orthorhombic InVO4
functional: r²SCAN+rVV10
total magnetic moment per formula unit: 0.00 μB

Fe2MnGa (Fm-3m)
functional: optB86b-vdW
remark: in its own antiferromagnetic order
net magnetic moment: 0.00 μB/formula unit